DFT results

Crystal	Space group	Functional	Cell volume (6 atoms) [Å³]
Zr4InAl	P-6m2	PET-OMat-S (machine-learned potential)	129.7